Task: estimate the DFT (r2SCAN) result for AsLiNa2 (P6_3/mmc).
Answer: r2SCAN Eg w/o SOC 1.04 eV

Task: estimate the DFT (r2SCAN) result for Au3KRb2Sb2 (R-3m).
Answer: r2SCAN Eg w/o SOC 1.32 eV

Task: estimate the DFT (r2SCAN) result for Ca5N5Pa (C2/m).
Answer: r2SCAN Eg w/o SOC 0.17 eV

Task: estimate the DFT (r2SCAN) result for H6K2Pt (Fm-3m).
Answer: r2SCAN Eg w/o SOC 4.36 eV